Simulation summary

Crystal	Symmetry	Method	Density [g/cm³]	Cohesive energy [eV/atom]	States at Fermi level [per eV per atom]	measured
BaSi (barium monosilicide)	Cmcm	PBE	4.35	3.67	0.32	density = 4.433 g/cm³ (X-ray)